Calculated properties

triclinic Br4H2IIn (P1) by PBEsol+D3(BJ) → conduction-band effective mass 0.56 m_e
rhombohedral F3PS4Sn3 (R3) by r2SCAN → conduction-band effective mass 1.30 m_e
Y3MnAl3Ga2 (P-62m), on the lattice of Y3MnAl3Si2 by PBEsol → magnetization M 0.29 μB per atom
trigonal Br6GaRbZn (P312) by vdW-DF3-opt2 → conduction-band effective mass 0.54 m_e
cubic Cs2Mg8Te9 (Pm-3m), temperature: 300 by Boltzmann equation in PET-MAD, on a structure that the potential relaxed and DFT didn't → relative coherence contribution to the lattice thermal conductivity at 300 K (BTE, machine-learned potential) 14.90 %, four-phonon scattering rate normalized to the total rate for heat-carrying phonons at 300 K (BTE with MLP force constants) 5.4 %, Λ at κ_cum/κ_L = 0.5 (MLP-based phonon BTE, 300 K) 54.4 nm, κ_L along a at 300 K (MLIP, BTE) 0.76 W/m-K, lattice thermal conductivity κ_b at 300 K from BTE calculations with an ML potential 0.76 W/m-K, κ_L along c at 300 K (MLIP-BTE) 0.76 W/m-K
amorphous As30Se70 by r2SCAN+rVV10 (remark: a learned potential made the glass) → density (d) 4.374 g/cm³, E-modulus 14.403 GPa, average coordination number 2.300, mean nearest-neighbour bond distance 2.414 Å, energy of formation ΔE_f -0.004 eV atom⁻¹
orthorhombic As9Ba11In (Iba2) by r2SCAN+rVV10 → distance to the convex hull 0.0 meV atom⁻¹, cohesive energy 3.93 eV atom⁻¹, theoretical density 5.41 g/cm³
orthorhombic Mn5Ti4V3 (Amm2), (010) face by r2SCAN → specific surface energy 2.39 J/m²
monoclinic AsCaFMgO4 (C2/c), at a pressure of 8 GPa by r2SCAN → longest Ca bond length in the first coordination shell 2.572 Å, volumetric strain -7.106 %
Ca2GeS4 (Pnma), (100) surface, ending in Ca over 2 S, from the bulk band edges by HSE06 → surface IP 7.28 eV
trigonal AlCNNb (P3m1) by HSE06 → density of states N(E) averaged over approximately E_F ± 0.4 eV 0.387 states/eV per atom
monoclinic CuO8P2V (P21/m) by r2SCAN and HSE06 → centre of the most intense infrared absorption band 838 cm-1, highest infrared intensity among the vibrational modes 2731 km/mol, sum of IR intensities 13460 km/mol, wavenumber of the highest-lying longitudinal polar phonon 1266 cm-1
Sc3Zn2Ga (P-3m1), +1.6% biaxial strain in the (0001) plane by HSE06 → minimum optical phonon frequency ω_min at the Γ point (imaginary modes negative) 105.3 cm-1
Au2MnAl (P4/mmm) by r2SCAN → reflectivity (450 nm) 63 %, reflectivity (550 nm) 61 %, reflectivity (633 nm) 63 %, reflectivity (650 nm) 63 %
tetragonal AuPb3 (I-42m) by r2SCAN → Au 5d partial density of states at the Fermi level per eV per Au atom 0.083, Pb 6s partial density of states at the Fermi level per eV per Pb atom 0.056, Pb 6p partial density of states at the Fermi level per eV per Pb atom 0.47
monoclinic GeO4Ti (Cc) by HSE12 → volume 21.4 Å3/atom